Calculated properties

Within r²SCAN, BaLaMgRuO6 [I-4] is found to have a unit cell volume of 253.2 Å³ and a number of formula units Z of 2.

YFeOs [Cmcm] was studied in r²SCAN, where its cell volume V equals 417.6 Å³, its number of atoms in the cell equals 24 and its volume per atom equals 17.40 Å³.